DFT results

We ran r2SCAN+rVV10 on amorphous Al64B20Ti16 oxide (remark: a learned potential made the glass) and found that its density (d) is 3.120 g/cm3, its Young's modulus is 137.475 GPa, its avg. CN of cations is 4.539, its mean bond length is 1.781 Å and its energy of formation ΔEf is -3.089 eV/atom.
When CeGaO3 (perovskite) is measured, the density is 7.333 g/cm³ (from unit-cell volume). When cerium gallate (space group Pnma, No. 62) is calculated with r2SCAN meta-GGA, the theoretical density is 7.32 g/cm3, the formation energy ΔEcp relative to the most competing phases is 25 meV/atom and the cohesion energy is 5.98 eV/atom.
We ran r2SCAN meta-GGA on TaNbZn4Tl2 (space group P4/mmm) (1 + 1 superlattice) and found that its theoretical density is 11.47 g/cm3, its mean nearest-neighbor separation is 2.877 Å, its a is 4.122 Å, its unit-cell parameter c is 8.046 Å, its average distance from Nb to its 12 nearest neighbors is 2.895 Å and its average distance from Ta to its 12 nearest neighbors is 2.888 Å.
When FeCuLu2O5 (space group R3m, No. 160) is calculated with r2SCAN+U, the theoretical density is 7.67 g/cm3 and the formation energy ΔEcp relative to the most competing phases is 40 meV/atom.
When a-Si0.91B0.09O0.76N0.79 is calculated with r2SCAN+rVV10 (remark: a learned potential made the glass), the density (d) is 2.568 g/cm3, the Young's modulus is 142.038 GPa, the avg. CN of cations is 3.863, the mean bond length is 1.675 Å and the energy of formation ΔEf is -1.827 eV/atom.
When Al2Pd5U (space group I4/mmm, No. 139) is calculated with r2SCAN meta-GGA, the theoretical density is 10.62 g/cm3, the formation energy ΔEcp relative to the most competing phases is 2 meV/atom, the cohesion energy is 4.94 eV/atom and the electronic DOS g(EF) is 0.62 per eV per atom.
When Sn5Ce2 (space group Cmmm, No. 65) is calculated with r2SCAN meta-GGA, the theoretical density is 7.60 g/cm3.
When ZnNaCsTe2 (space group C2/c, No. 15) is calculated with r2SCAN+rVV10, the theoretical density is 4.41 g/cm3, the formation energy ΔEcp relative to the most competing phases is 23 meV/atom and the cohesion energy is 2.68 eV/atom.
When amorphous Hf37Si37Zr26 oxynitride with 6% N is calculated with r2SCAN+rVV10 (remark: a learned potential made the glass), the density (d) is 5.694 g/cm3, the Young's modulus is 103.467 GPa, the avg. CN of cations is 5.293, the mean bond length is 1.976 Å and the energy of formation ΔEf is -3.260 eV/atom.
When Pb2Sc4O (space group I4/mmm, No. 139) is calculated with DFT (PBEsol), the theoretical density is 7.18 g/cm3, the formation energy ΔEcp relative to the most competing phases is 46 meV/atom and the electronic DOS g(EF) is 1.11 per eV per atom.
When a-In2O3-Ga2O3-Al2O3 (24 mol% Ga2O3 and 17 mol% Al2O3, balance In2O3) is calculated with r2SCAN+rVV10 (remark: a learned potential made the glass), the density (d) is 5.939 g/cm3, the Young's modulus is 114.368 GPa, the avg. CN of cations is 5.150, the mean bond length is 2.044 Å and the energy of formation ΔEf is -2.074 eV/atom.
When a-Se58Sb24In18 is calculated with r2SCAN+rVV10 (remark: a learned potential made the glass), the density (d) is 5.372 g/cm3, the Young's modulus is 25.493 GPa, the average CN is 3.115, the mean bond length is 2.679 Å and the energy of formation ΔEf is -0.351 eV/atom.